Simulation summary

[HSEsol] SiRu2O6 (P-31m) (remark: another spin order may be lower): net moment per formula unit = 2.12 μB